Simulation summary

Cs3SrHg2F9 [P-3m1]
functional: DFT (r2SCAN)
hole mass (in the ab plane): 2.1 m_e
hole mass (along c): 2.3 m_e

ZrSnO4 [Cmmm], at 600 K
functional: DFT (r2SCAN)
frequency below which heat is carried (50%): 94 cm-1
frequency below which heat is carried (90%): 256 cm-1

orthorhombic ordered NbGa0.75Al0.25 [Pmm2]
functional: DFT (r2SCAN)
volume: 17 Å³ per atom

rhombohedral CaAl2O(BO3)2 [R-3c], 600 K
functional: DFT (r2SCAN)
frequency below which heat is carried (50%): 118 cm-1
frequency below which heat is carried (90%): 355 cm-1

orthorhombic NiSi(001) on cubic Cu2O(110)
functional: r²SCAN+rVV10
shortest distance across: 1.72 Å
interface dipole: 0.74 eV

orthorhombic Ca4Ag3AuP4 (calcium silver gold phosphide) [Imm2]
functional: SevenNet-l3i5 (machine-learned potential)
lowest optical phonon at the zone centre (negative if imaginary): -39.97 cm⁻¹

tetragonal PrCuAl3 intermetallic [I4mm], (101) facet, outermost layer half a layer of Pr, subsurface Al and Cu
functional: DFT (r2SCAN)
work function: 3.2 eV

orthorhombic BaRhF5 (barium rhodium fluoride) [P2_12_12_1]
functional: DFT (r2SCAN)
energy above hull: 0.0 meV/atom
cohesive energy: 4.61 eV/atom
density: 5.61 g/cm³

GaAl2N3 [I4/mmm], -1.6% biaxial strain in the (001) plane
functional: DFT (r2SCAN)
lattice constant a: 2.854 Å
lattice constant c: 12.50 Å
density: 5.405 g/cm³
mean distance to the nearest neighbour: 2.018 Å
shortest distance from Al to its first shell of neighbours: 2.018 Å
longest distance from Al to its first shell of neighbours: 2.101 Å

monoclinic Ru2Sb3Te [Pm]
functional: DFT (r2SCAN)
elastic constant (C44): 57.0 GPa
elastic constant (C55): 113 GPa
elastic constant (C66): 94.2 GPa
elastic constant (C15): 3.0 GPa
elastic constant (C25): 3.1 GPa
elastic constant (C35): 1.2 GPa

FeSi-type RhSn, free holes
functional: HSE06 with spin–orbit coupling
highest power factor over relaxation time (300 K): 8.5 ×10¹⁰ W/(m K² s)
highest power factor over relaxation time (600 K): 26 ×10¹⁰ W/(m K² s)
highest power factor over relaxation time (900 K): 35 ×10¹⁰ W/(m K² s)

NaC10NF14 [P-1]
functional: hybrid DFT (HSE06)
calculated least direct gap: 5.12 eV
calculated band gap with spin-orbit coupling: 5.11 eV

β-Cu2HgI4 [I-42m]
functional: r²SCAN+rVV10
remark: without LO-TO splitting
highest zone-center phonon: 145 cm⁻¹

ordered Hf0.5Zr0.5O2 [Pc], N–vacancy complex (N_O–V_O), ordered alloy structure
functional: PBE0
remark: a level of N_O–v_O may be missing
transition level above valence band (+3/+1): 2.26 eV
transition level above valence band (+1/0): 4.41 eV
transition level above valence band (0/-1): 4.46 eV
transition level above valence band (-1/-2): 5.72 eV
transition level above valence band (-2/-3): 5.73 eV

monoclinic Ca2Rh2Sn3 intermetallic [C2/m]
functional: DFT (r2SCAN)
field gradient Vzz (Ca): -3.06 ×10²¹ V/m²
field gradient's asymmetry (Ca): 0.38
quadrupole coupling size (Ca): 3.02 MHz
highest NQR line (Ca): 0.637 MHz
field gradient Vzz (Rh): 3.04 ×10²¹ V/m²
field gradient's asymmetry (Rh): 0.61

VCr3 [Cmcm]
functional: DFT (r2SCAN)
interband ε2 (0.5 eV): 37
interband ε2 (0.75 eV): 12
interband ε2 (1 eV): 8.8
interband ε2 (1.25 eV): 7.3
interband ε2 (1.5 eV): 11
interband ε2 (2 eV): 34

rhombohedral CdFeSn(PO4)3 [R3c]
functional: r²SCAN+U
field gradient Vzz (P): -1.58 ×10²¹ V/m²
field gradient's asymmetry (P): 0.97

Cr(SO4)F [C2/c]
functional: r²SCAN+U
gap slope with pressure: 37.0 meV/GPa
calculated gap slope with log volume: -2.26 eV
calculated least direct gap slope with log volume: -3.57 eV
log moment slope with log volume: 0.04
hydrostatic bulk modulus: 61.0 GPa

Ge3Se4 [R-3m], (0001) surface
functional: r²SCAN+D3
surface energy: 0.2 J/m²

trigonal Mg3Pd2Pt intermetallic [P-3m1]
functional: DFT (r2SCAN)
mean interband ε2 from 800 to 2500 nm: 24

orthorhombic CuRhSnS4 (copper rhodium tin sulfide) [Imma]
functional: r²SCAN with spin–orbit coupling
remark: The undoped crystal's own electrons and holes change the coefficient by 10 μV/K or more up to 10¹⁸ per cm³ at 600 K and up to 10¹⁹ at 900 K, and the second set's often at heavier doping and lower temperature too. Those values, of which some even have their sign reversed, hang on the gap, and on giving electrons and holes the same relaxation time. r2SCAN usually makes a gap too narrow. HSE06 gives these bands a gap of 1.55 eV
undoped conductivity over relaxation time (a, 600 K): 0.0039 ×10¹⁸ per Ω m s
undoped conductivity over relaxation time (a, 900 K): 0.11 ×10¹⁸ per Ω m s
undoped conductivity over relaxation time (b, 600 K): 0.0031 ×10¹⁸ per Ω m s
undoped conductivity over relaxation time (b, 900 K): 0.10 ×10¹⁸ per Ω m s
undoped conductivity over relaxation time (c, 600 K): 0.0028 ×10¹⁸ per Ω m s
undoped conductivity over relaxation time (c, 900 K): 0.092 ×10¹⁸ per Ω m s

orthorhombic ordered Sr0.5Ca0.5Cu [Amm2]
functional: PET-OMat-S (machine-learned potential)
lowest optical phonon at the zone centre (negative if imaginary): 100.0 cm⁻¹

orthorhombic TlBr2Cl [Pnna]
functional: r²SCAN+rVV10
band centre from the valence band top (filled shells, Cl 3p): -1.55 eV

hexagonal ZnTe (zinc telluride) [P6_3mc], Ho replacing Zn (Ho_Zn), 2b site (1/3, 2/3, 0.38), under the growth conditions most favorable for the defect
functional: r²SCAN+rVV10 with HSE06 band edges
formation energy with Fermi level in mid gap: 1.68 eV

orthorhombic Cu2CoO3 (copper cobalt oxide) [Pmmn]
functional: hybrid DFT (HSE06)
sizes of the largest moments within atomic spheres (Co): 2.58 μB
sizes of the largest moments within atomic spheres (Cu): 0.69 μB

hexagonal PrPdP (praseodymium palladium phosphide) [P6_3/mmc], conduction-band electrons
functional: hybrid DFT (HSE06)
Seebeck coefficient at 600 K (doping 1e+18 per cm³): -15 μV/K
Seebeck coefficient at 600 K (doping 1e+19 per cm³): -15 μV/K
Seebeck coefficient at 600 K (doping 1e+20 per cm³): -15 μV/K
Seebeck coefficient at 600 K (doping 1e+21 per cm³): -21 μV/K

cubic CuTi4S8 (copper titanium sulfide) [F-43m]
functional: DFT (r2SCAN)
unscreened plasma energy of free electrons: 2.06 eV
lowest plasmon: 20.44 eV
sunlight absorbed by an opaque piece: 64 %
daylight through a 10 nm film: 42 %
mean interband ε2 from 800 to 2500 nm: 8.5

tetragonal Gd2ThMg intermetallic [P4/mmm]
functional: DFT (r2SCAN)
magnetic moment: 0.0 μB per atom

tetragonal TiFe6Al intermetallic [P4/mmm]
functional: DFT (r2SCAN)
plasma frequency: 3.53 eV
rms Fermi velocity: 3.79 ×10⁵ m/s
resistivity times mean free path: 17.1 ×10⁻¹⁶ Ω m²
lowest plasma frequency: 3.09 eV
highest plasma frequency: 3.73 eV
resistivity times mean free path along best axis: 14.9 ×10⁻¹⁶ Ω m²

monoclinic Y4Ga2O9 (yttrium gallium oxide) [P2_1/c], O self-interstitial (O_i), optimal growth conditions for forming the defect
functional: r²SCAN with HSE06 band edges
formation energy with Fermi level at valence band top (charge 0): 1.43 eV
formation energy with Fermi level at valence band top (charge -1): 4.37 eV
formation energy with Fermi level at valence band top (charge -2): 6.29 eV

orthorhombic Mg2Zn5Ga4 intermetallic [Immm]
functional: DFT (r2SCAN)
remark: elastically unstable
density: 5.63 g/cm³

monoclinic Si(SeO3)2 [P2_1/c]
functional: DFT (r2SCAN)
distance to the next valence band: 0.00 eV